Formula & Symmetry & Functional & Distance to the next valence band [eV] \\
\hline
ordered Hf$_{0.75}$Ti$_{0.25}$S$_2$ & R-3m & r²SCAN+rVV10 & 0.00 \\
Zr$_2$Pr$_2$O$_5$Se$_2$ & I4/mmm & r²SCAN & 0.00 \\
CuNaRb$_4$O$_2$Se & P4/mmm & r²SCAN+rVV10 & 0.00 \\
CsNaGe2 & P21/c & r²SCAN & 0.00 \\